Simulation summary

formula & symmetry & case & experimental value & theory & result \\
\hline
GaInLi2Te4 & I-4 & - & - & r2SCAN meta-GGA & volume 31.7 Å^3/atom \\
Al7InBa2 & P-4m2 & - & - & r2SCAN meta-GGA & R at λ = 450 nm 65 %; R at λ = 550 nm 61 %; R at λ = 633 nm 60 %; R at λ = 650 nm 60 % \\
CsCuSc2S4 & Cmcm & - & - & r2SCAN meta-GGA & mean Bader effective charge Q_B of Cs 0.78 e; mean Bader effective charge Q_B of Cu 0.48 e; mean Bader effective charge Q_B of Sc 1.88 e; mean Bader effective charge Q_B of S -1.25 e \\
CsHf2Zr3N6 & P-3m1 & - & - & r2SCAN meta-GGA & formation energy from the elements -1.69 eV atom⁻¹ \\
cubic BAs (100) & - & terminated by a half-occupied layer of As, with B beneath & - & r2SCAN meta-GGA & γ_surf 2.62 J/m2 \\
Ba4Cu3ScO9 & Pm-3n & at 600 K & - & r2SCAN meta-GGA & cutoff frequency for 50% of the phonon heat transport 61 cm⁻¹; cutoff frequency for 90% of the phonon heat transport 159 cm⁻¹ \\
SnS2 & R-3m & - & - & rev-vdW-DF2 & directional harmonic mean hole mass ⟨1/m_h*⟩⁻¹ 0.923 m0 \\
La8Ir3PtTe4 & R-3m & - & - & r2SCAN+rVV10 & plasma energy 3.37 eV; square root of the mean-square Fermi velocity 4.04 ×10⁵ m/s; electrical resistivity times electron MFP 18.9 ×10⁻¹⁶ Ω m²; minimum plasma energy ħω_p 3.29 eV; highest plasma frequency ω_p in any direction 3.52 eV; figure of merit ρλ along the optimal transport axis 16.1 ×10⁻¹⁶ Ω m² \\
ZrBi2SrO6 & R3 & under 4 GPa & - & r2SCAN+D3(BJ) & min. optical phonon freq. at Γ (imag. as negative) 87.84 cm⁻¹; one-third of the trace of the high-frequency dielectric tensor 5.327; isotropically averaged refractive index n(λ → ∞) 2.308; extraordinary minus ordinary refractive index -0.094 \\
CuCeK2F8 & P-1 & - & - & r2SCAN meta-GGA & volume 15.9 Å^3/atom \\
AlGa2Ti4Ge5 & I-4m2 & - & - & r2SCAN meta-GGA & DOS at E_F 0.46 per eV per atom \\
AgC3O4N & Pbca & - & - & r2SCAN meta-GGA & B/G 2.89; P-wave velocity V_P 3.89 km/s; S-wave velocity V_S 1.89 km/s; average sound velocity 2.12 km/s; characteristic Debye temperature Θ 282 K; lower limit of lattice thermal conductivity 0.85 W/m·K \\
Ba3Ru2O9 & R-3c & - & - & r2SCAN meta-GGA & 1D u_rms(Ba) at 298 K 0.100 Å; 1D u_rms(Ru) at 298 K 0.078 Å; 1D u_rms(O) at 298 K 0.107 Å \\
Si-III & - & under +1.8% shear between [001] and [110] & - & spline MEAM (force field) & E_strain 1.702 meV per atom; shear stress τ 1.689 GPa \\
Al8Mg3 & C2/m & - & - & r2SCAN meta-GGA & CIE 1976 lightness 95; a* (CIELAB colour) -1; color parameter b* -1; CIE 1976 a,b chroma 1 \\
TlYTe4 & P4/nmm & - & - & r2SCAN+rVV10 & bulk modulus K 39 GPa \\
Y2FeC4 & Ibam & - & - & r2SCAN meta-GGA & net spin moment 0.00 Bohr magnetons per atom \\
inverse trirutile WV2O6 & - & Va_{V}^{×} defect, vanadium chemical potential at its upper limit & - & r2SCAN+U & change in net magnetic moment 1 μB \\
zincblende AlP & F-43m & - & band gap = 2.45 eV (300 K) & r2SCAN + spin-orbit coupling & r²SCAN bandgap including SOC 1.91 eV \\
Cu8Ba8O19 & P1 & - & - & r2SCAN meta-GGA & volume 14.7 Å^3/atom \\
CuAlPd2 & P4/mmm & (1,1) superlattice & - & DFT (PBEsol) & volume 13.4 Å^3/atom \\
In6P4SbAs & Cm & -1.5% (010) biaxial strain & - & rev-vdW-DF2 & calculated bandgap 0.00 eV \\
Sc3SiSe2 & Immm & - & - & r2SCAN meta-GGA & volume 20.5 Å^3/atom \\
AlGa2Pd4La & R-3m & - & - & r2SCAN meta-GGA & first-neighbor distance r(Pd–Al) 2.48 Å; first-neighbor distance r(Pd–Ga) 2.54 Å; first-neighbor distance r(La–Pd) 3.14 Å \\